Na3Ni2FeO6 (C2/m) by r2SCAN+U -> m$_e$*[010] 1.8 m0, electron mass 16° off the ab-plane normal 4.2 m0, m$_e$* (16° from [100]) 11 m0
monoclinic Ga$_2$IrY$_8$ (#12) by r2SCAN -> average volume per atom 26.9 Å³/atom
Ag3TaTe4 (P-43m), (100) surface, ending in half a plane of Ag over 2 Te by r2SCAN+rVV10 -> surface energy γ 0.40 J m⁻²
tetragonal In$_3$KSe$_4$ (#97), temperature: 300 by Boltzmann equation in r2SCAN+rVV10 -> mean relative phonon linewidth at 300 K (BTE, r2SCAN) 25.50 %
rhombohedral Be$_2$YRbBr$_8$ (#148) by r2SCAN+rVV10 shifted to the HSE06 gap -> long-wavelength index of refraction 1.85, high-frequency dielectric constant 3.40, n(589 nm) 1.88, Δn(λ → ∞) 0.008, birefringence at 589 nm 0.010, Abbe number 31
L10 AgPd(100) slab by r2SCAN -> workfunction 4.71 eV
trigonal Al$_2$Pt$_3$NiY$_2$ (#156) by r2SCAN -> density of states at the Fermi level 0.52 per eV per atom
monolayer GaTe supported on Rh(110) by r2SCAN+rVV10 (remark: the sheet didn't stay whole) -> work of adhesion W$_{adh}$ for rigid separation 2.052 J m⁻², interfacial separation d$_{int}$ 2.012 Å, work function Φ of the contact 4.544 eV